Calculated properties

| formula | space group | case | method | remark | result |
|---|---|---|---|---|---|
| Cr4Mo | R-3m | on the lattice of V4Mo | DFT (r2SCAN) | - | average DOS within approximately ±0.2 eV of the Fermi level 0.697 states/eV per atom |
| TaMoS3Se | Cm | 2D sheet, 1 layer | DFT (LDA) | - | average DOS within approximately ±0.2 eV of the Fermi level 0.496 states/eV per atom |
| Sc4ZrAg5 | P4/mmm | - | HSE12s | - | average DOS within approximately ±0.2 eV of the Fermi level 0.722 states/eV per atom |
| Sc3Ru2Au | P4/mmm | (101)-oriented surface, 12.3 Å film | HISS | - | average DOS within approximately ±0.2 eV of the Fermi level 0.359 states/eV per atom |
| PtRh4 | I4/m | - | PBEsol+SOC | - | average DOS within approximately ±0.2 eV of the Fermi level 1.425 states/eV per atom |
| ordered Sn0.875Ge0.125 | Cm | - | DFT-PBEsol | - | average DOS within approximately ±0.2 eV of the Fermi level 0.088 states/eV per atom |
| TaRuIrCu | Pmmm | - | SCAN+rVV10 | - | average DOS within approximately ±0.2 eV of the Fermi level 0.848 states/eV per atom; avg. Fermi velocity v_F 2.932 10⁵ m/s |
| TaOs3 | Pm-3m | - | DFT-PBEsol | - | average DOS within approximately ±0.2 eV of the Fermi level 1.000 states/eV per atom; avg. Fermi velocity v_F 4.887 10⁵ m/s; orientationally averaged unscreened plasma frequency 7.879 eV; orientationally averaged ρλ figure of merit 5.195 10⁻¹⁶ Ω m² |
| CsBe4Sb3 | P4/mmm | - | DFT (r2SCAN) | - | average DOS within approximately ±0.2 eV of the Fermi level 0.043 states/eV per atom; shear modulus (VRH average) 21.63 GPa; Young's modulus E in the Hill approximation 54.34 GPa; elastic stiffness constant C11 92.23 GPa; elastic stiffness constant C12 10.48 GPa; elastic stiffness constant C13 20.00 GPa |
| BaAgZn2 | R-3m | (11-20)-oriented surface, 4.5 Å film | optB88-vdW | - | average DOS within approximately ±0.2 eV of the Fermi level 0.741 states/eV per atom |
| ZnGe | Cmc21 | - | DFT (r2SCAN) | doubtful | average DOS within approximately ±0.2 eV of the Fermi level 0.313 states/eV per atom |
| Ir2Al3 | I4/mmm | - | hybrid DFT (HSE06) | - | average DOS within approximately ±0.2 eV of the Fermi level 0.446 states/eV per atom |